MACE-MPA-0+D3(BJ) (machine-learned potential) predicts that a sheet of VSe2H (two layers, turned 180°, Se over Se) has a bilayer E_bind per unit area of 0.431 J m-2.